{"compound": "Si-I", "system": "(B_Si–Se_Si) defect complex", "method": "r2SCAN meta-GGA", "(0/+) charge transition level above the VBM [eV]": 0.54}
{"compound": "R-Nb2O5", "space_group": "C2/m", "system": "N on O's site, site 4i at 0.15 0 0.51", "method": "r²SCAN with HSE06 band edges", "(2+/3+) charge transition level above the VBM [eV]": 1.90, "(2+/3+) charge transition level below the CBM [eV]": 1.83}